Computed values

CaAgAuIn [F-43m] / r2SCAN meta-GGA / bare conduction-electron plasma energy Ep 6.50 eV / lowest-energy plasmon 3.78 eV / width of the transparency window above the plasmon 0.00 eV / localized surface plasmon resonance quality factor −ε1/ε2 at 633 nm 2.3 / total solar absorptance of an opaque surface 21 % / visible transmittance T_vis at a film thickness of 10 nm 39 %
Al4Si4C7 [R-3m, no. 166] / diffusion Monte Carlo on cohesion (with LDA's fixed nodes) / DMC cohesive energy 5.96 eV atom⁻¹
ZrAl8C7 [R-3m, no. 166], (10-14) face, terminated by half a plane of Al over C / r2SCAN meta-GGA / out-of-plane displacement of outer aluminum atoms (positive away from the slab centre) -0.24 angstrom
CaCu2F9 [P321], (01-12) surface, ending in CuF2 over F, from the bulk band edges / r2SCAN meta-GGA (remark: The electron affinity lies outside the usual range, so it may be wrong) / surface electron affinity χ 9.03 eV
Ta2B [I4/mcm, no. 140], +3% equibiaxial strain in (001) / rSCAN / density of states within about 0.2 eV of the Fermi energy 0.469 states/eV per atom
Ca3Ti2O7 [Cmc21, no. 36], neutral missing oxygen atom (v_{O}), 4a site (0, 0.32, 0.55), O-rich conditions / r2SCAN meta-GGA / unrelaxed defect formation energy 6.59 eV / total moment difference (final − initial) 0.0 μB
Ag2Pd14Te9 [I4/m] / r2SCAN meta-GGA / reflectance (λ = 450 nm) 48 % / reflectance (λ = 550 nm) 57 % / reflectance (λ = 633 nm) 61 % / reflectance (λ = 650 nm) 62 %
Mg3Pd4In2 [P-3m1] / r2SCAN meta-GGA / K0 105 GPa